* Ga2Sn (P63/mmc): r²SCAN ΔE_hull 212 meV atom⁻¹, cohesive energy 2.77 eV atom⁻¹, N(E_F) 0.41 per eV per atom, γ_band 2.85 mJ/(mol K²), density ρ 6.78 g/cm³, ΔH_f (incl. SOC) 0.215 eV atom⁻¹
* CoFeHfTa (F-43m): r²SCAN ΔE_hull 86 meV atom⁻¹, cohesive energy 6.11 eV atom⁻¹, N(E_F) 0.54 per eV per atom, γ_band 5.08 mJ/(mol K²), density ρ 13.11 g/cm³, ΔH_f (incl. SOC) -0.193 eV atom⁻¹
* NbP12Ru2 (C2/c): r²SCAN ΔE_hull 23 meV atom⁻¹, cohesive energy 4.46 eV atom⁻¹, N(E_F) 0.22 per eV per atom, γ_band 7.8 mJ/(mol K²), density ρ 4.73 g/cm³
* Cu6F19Sr4 (I23): r2SCAN+U ΔE_hull 40 meV atom⁻¹, N(E_F) 0.27 per eV per atom, γ_band 18.6 mJ/(mol K²), density ρ 4.91 g/cm³